Simulation summary

## BiCsF₄ [Cmcm]
r2SCAN shifted to the HSE06 gap results
index of refraction along a at a wavelength of 589 nm: 1.61
nb(589 nm): 1.59
c-axis refractive index at 589 nm: 1.60

## Co₂SrSb₂ [I4/mmm]
PBEsol+DMFT results
largest lasting magnetic moment of any d shell in the paramagnetic regime: 0.514 μ_B
largest instantaneous d-shell moment m_inst: 1.434 μ_B
quasiparticle mass enhancement: 1.881

## θ-CuAl₂ [I4/mcm]
DFT-r2SCAN results
softest optical mode frequency at q = 0 (negative if unstable): 148.1 cm⁻¹

## InPt₂Mg [P4/mmm]
DFT-r2SCAN results
reflectance at 450 nm: 55 %
reflectance at 550 nm: 52 %
reflectance at 633 nm: 56 %
reflectance at 650 nm: 57 %